First-principles data

With MACE-MPA-0 (machine-learned potential), we obtain for TiRh2Al (space group Fm-3m) a conventional cell volume of 227.8 Å³ and a number of atoms in the cell of 16. Calculations on Cd4Se2STe (space group Pm) with mBEEF yield a conventional cell volume of 238.9 Å³ and a number of atoms in the cell of 8.